Simulation summary

At the r²SCAN level, SrSi2B2O8 (Pnma) shows a conduction-band effective mass of 0.53 m_e.